Calculated properties

With GFN1-xTB (tight binding), we obtain for 2H-gallium arsenide a unit-cell volume of 96.32 Å³, a number of formula units Z of 2 and a volume per atom of 24.08 Å³.
With DFT-r2SCAN, we obtain for Pb4SnS2Se3 in No. 166 a unit cell volume (hexagonal axes, Z = 3) of 836.8 Å³.
Calculations on TaWO4 in P-421m with PET-OMat-S (machine-learned potential) (remark: doubtful: it relaxed to a cell whose proportions differ from the given one's by over 8%) yield a volume of the conventional unit cell (12 atoms) of 150.8 Å³.
Calculations on LiBi2SbO6 in No. 146 with DFT-HSE06 yield a unit cell volume (hexagonal axes) of 407.4 Å³ and a number of atoms in the cell of 30.
Calculations on TiSi (titanium monosilicide) in No. 225 with SevenNet-0 (machine-learned potential) yield a unit cell volume (Z = 4) of 132.7 Å³.
Calculations on cherepanovite (rhodium monoarsenide) with DFT-r2SCAN yield a unit cell volume of 124.9 Å³ and a number of formula units Z of 4.
Calculations on ZrTiGe2O8 in No. 35 with PET-OMAD-S+D3(BJ) (machine-learned potential) yield a volume of the unit cell of 247.4 Å³ and a number of atoms in the cell of 24.
With DFT (LDA), we obtain for Cd2SnSe3 in No. 164 a unit cell volume (Z = 1) of 137.8 Å³ and a volume per atom of 22.96 Å³.
Calculations on palmierite-type barium orthovanadate with DFT-r2SCAN yield a cell volume V (hexagonal axes) of 619.7 Å³ and a number of atoms in the cell of 39.
Calculations on K2BeSiS4 in P2/c with DFT-r2SCAN yield a volume of the conventional unit cell (Z = 2) of 390.9 Å³.
Calculations on NbIO6 in No. 148 with DFT-r2SCAN yield a conventional cell volume (hexagonal axes) of 297.8 Å³ and a number of atoms in the cell of 24.
Calculations on MgFe4O5 in No. 2 with r2SCAN+U yield a conventional cell volume (Z = 1) of 100.6 Å³.